When C₁₂H₈Br₂N₂O₂ (P2₁/c) is calculated with r2SCAN+rVV10, the n-type DOS effective mass is 12 m₀, the N_C (300 K) is 9.8e+20 cm^-3, the gap to the next-higher conduction band is 0.00 eV, the effective mass of a hole (m*_h) is 5.9 m₀, the hole DOS mass m_dh is 8.6 m₀ and the VB effective density of states at room temperature is 6.4e+20 cm^-3.